formula  space group  theory  unit cell volume [Å³]  number of atoms in the cell
AgHg2InSe4  Cm, monoclinic  r2SCAN+rVV10  450.4  16